Simulation summary

HSE12 run on Cu₂ZrBi₂ (space group P3̄m1, No. 164) finished: conventional cell volume (Z = 1) = 119.7 Å³
DFT (r2SCAN) run on Bi₁₆CuZr₁₅O₅₆ (space group P1, No. 1) finished: conventional cell volume (88 atoms) = 1294 Å³
PET-OMat-S (machine-learned potential) run on FeCoNi (space group Imm2, No. 44) finished: conventional cell volume = 66.55 Å³, number of atoms in the cell = 6, volume per atom = 11.09 Å³
DFT (r2SCAN) run on Fe₄InGaN₂ (space group P6̄m2, No. 187) (remark: doubtful) finished: conventional cell volume = 91.52 Å³, number of formula units Z = 1
DFT (r2SCAN) run on Li₂CrVS₄ (space group C2/m, No. 12) finished: conventional cell volume (16 atoms) = 252.5 Å³, volume per atom = 15.78 Å³
PET-OMat-S (machine-learned potential) run on LaYAg2 (space group Fm-3m) finished: conventional cell volume (16 atoms) = 420.4 Å³, volume per atom = 26.28 Å³
DFT (r2SCAN) run on Mg3MnN (space group Pm-3m) finished: conventional cell volume (Z = 1) = 79.50 Å³
DFT-PBEsol run on PtCoNi₆ (space group Pmm2, No. 25) finished: conventional cell volume (8 atoms) = 88.57 Å³
MACE-MPA-0 (machine-learned potential) run on NaIrSSe (space group R3m, No. 160) finished: conventional cell volume (hexagonal axes) = 284.7 Å³, number of formula units Z = 3, volume per atom = 23.72 Å³
TPSS run on dhcp aluminum (space group P6₃/mmc, No. 194) finished: conventional cell volume (4 atoms) = 64.74 Å³
DFT (r2SCAN) run on HfHgTe₂ (space group R3̄m, No. 166) finished: conventional cell volume (hexagonal axes) = 451.8 Å³, number of atoms in the cell = 12, volume per atom = 37.65 Å³
DFT (r2SCAN) run on BaSr2Ca (space group P4/mmm) finished: conventional cell volume = 221.9 Å³, number of atoms in the cell = 4
PET-OMat-S (machine-learned potential) run on Mn5Fe2Ni7 (space group P4/mmm) finished: conventional cell volume (14 atoms) = 169.1 Å³
DFT-PBEsol run on fcc ruthenium finished: conventional cell volume (4 atoms) = 53.50 Å³, volume per atom = 13.38 Å³
MACE-MPA-0+D3(BJ) (machine-learned potential) run on Bi₂Sb₂SSeTe₄ (space group Cm, No. 8) finished: conventional cell volume = 605.4 Å³, number of atoms in the cell = 20
PET-MAD-S 1.6 (machine-learned potential) run on SnSiGe₈C₂ (space group Cm, No. 8) finished: conventional cell volume = 466.5 Å³, number of formula units Z = 2
rev-vdW-DF2 run on AgAu₃O₈ (space group Amm2, No. 38) finished: conventional cell volume (24 atoms) = 318.6 Å³, volume per atom = 13.27 Å³
DFT-PBEsol run on Co₂Ni₅Pt₃Cu₆ (space group P1, No. 1) finished: conventional cell volume (16 atoms) = 187.7 Å³
r2SCAN+rVV10 run on LiAcBi (space group P6̄m2, No. 187) finished: conventional cell volume (Z = 1) = 89.01 Å³
rVV10 run on Pb2V2Te5 (space group P-3m1) finished: conventional cell volume = 273.6 Å³, number of atoms in the cell = 9
MACE-MPA-0 (machine-learned potential) run on Na₂Li₂HfS₂O₂ (space group C2/m, No. 12) finished: conventional cell volume = 273.6 Å³, number of atoms in the cell = 18
DFT (r2SCAN) run on V₆GaBi (space group Pm3̄, No. 200) finished: conventional cell volume = 123.0 Å³, number of formula units Z = 1
DFT (r2SCAN) run on PbMg₄Zn₁₄Sn₃Te₂O₃₂ (space group C2, No. 5) finished: conventional cell volume = 1279 Å³, number of formula units Z = 2
DFT (r2SCAN) run on SrPt₂As₂ (space group I4/mmm, No. 139) finished: conventional cell volume (10 atoms) = 206.5 Å³
r2SCAN+rVV10 run on Nd7B8C8TeSeS3 (space group Aea2) finished: conventional cell volume = 1689 Å³, number of atoms in the cell = 112
HISS run on KRb2Cu3AsP (space group R3m) finished: conventional cell volume (hexagonal axes) = 637.1 Å³, number of atoms in the cell = 24
MACE-MPA-0 (machine-learned potential) run on VRhCo₄ (space group F4̄3m, No. 216) finished: conventional cell volume (Z = 4) = 286.1 Å³
DFT-PBEsol run on BaPtSn3 (space group I4mm) finished: conventional cell volume = 264.2 Å³, number of formula units Z = 2, volume per atom = 26.42 Å³
DFT (r2SCAN) run on Mn₃Ni₉Ga₄ (space group P4/mmm, No. 123) finished: conventional cell volume (16 atoms) = 188.2 Å³
DFT (r2SCAN) run on barium zirconium borate (space group R3̄, No. 148) finished: conventional cell volume (hexagonal axes, Z = 3) = 394.5 Å³
DFT (r2SCAN) run on Mg₂Cu (space group Fddd, No. 70) finished: conventional cell volume (Z = 16) = 847.2 Å³
SCAN+rVV10 run on NbAl (space group C2/m, No. 12) finished: conventional cell volume = 66.06 Å³, number of atoms in the cell = 4